DFT results

Y2Sc2Se3S (Pm)
functional: GGA-PBEsol
density of states within about 0.2 eV of the Fermi energy: 0.256 states/eV per atom